Compound, Symmetry, Method, Magnetic moment per formula unit [μB]
Mg₃HgFe₄P₁₆O₄₈, P2, r2SCAN+U, 0.00